Calculated properties

We ran r2SCAN on CrMnP2 [Pmc21] and found that its magnetic moment is 0.00 μB/formula unit.